Simulation summary

cubic HfMo3N4 [Pm-3m, No. 221] by r2SCAN+D3(BJ) -> unit cell volume (8 atoms) 83.06 Å³, volume per atom 10.38 Å³
L10 AgAu [P4/mmm] by DFT (PBE) -> volume of the conventional unit cell (2 atoms) 35.58 Å³
tetragonal Y3Ru2Ni [P4/mmm, No. 123] by DFT (PBEsol) -> unit cell volume 112.7 Å³, number of atoms in the cell 6, volume per atom 18.78 Å³
monoclinic NaBiS2 [Cm, No. 8] by PET-OMAD-S (machine-learned potential) -> unit cell volume 753.8 Å³, number of formula units Z 8